First-principles data

ZrSi2O6 in C2/c, monoclinic; AFQMC on cohesion (with the RPA's size correction); cohesive energy from auxiliary-field quantum Monte Carlo: 6.823 eV per atom; relative correlation contribution to the cohesive energy: 30 %